Simulation summary

Formula & Space group & System & Method & Largest shift of a host atom [Å] \\
\hline
Ca3 Zn1 & Cmcm & neutral B at an interstitial site (B_i), 24-atom host supercell & r2SCAN & 0.211 \\